With ensemble Monte Carlo (on r²SCAN's valleys corrected by HSE06, with an input set by hand), we obtain for zinc beryllium sulfide (ZnBeS2) in Cm (bands: hse06, direction: fastest, kelvin: 300, field: 100, length: 50, mass: 0.23, alpha: 1.16) (remark: with an input chosen by hand) a μ_e along the field (Monte Carlo) of 260 cm²/Vs.